Computed values

Q: What does r2SCAN give for weberite Na₂MgInF₇?
A: The density-of-states mass of conduction electrons is 0.62 m0, the effective density of states in the conduction band at 300 K is 1.2e+19 cm^-3, the energy separation to the next conduction band is 0.99 eV, the mh* is 14 m0, the mh* (DOS) is 17 m0 and the effective density of states at the valence band edge at 300 K is 1.7e+21 cm^-3.